DFT results

## BaSi7N10 (Pc)
r²SCAN results
remark: signs depend on the cell's orientation
electro-optic tensor element r62: -0.39 pm/V
electro-optic tensor element r23: 0.31 pm/V
electro-optic tensor element r13: 0.28 pm/V
electro-optic tensor element r33: 0.26 pm/V
electro-optic tensor element r53: 0.17 pm/V
electro-optic tensor element r51: 0.16 pm/V

## ScSbSe3 (P21/m)
r2SCAN+rVV10 results
centroid of the Sc-projected phonon DOS: 194 cm-1
centroid of the Sb-projected phonon DOS: 112 cm-1
centroid of the Se-projected phonon DOS: 132 cm-1